First-principles data

Calculations on In2Rh2Th [P4/nmm] with r2SCAN yield a cell volume V of 214.4 Å³, a number of formula units Z of 2 and a volume per atom of 21.44 Å³.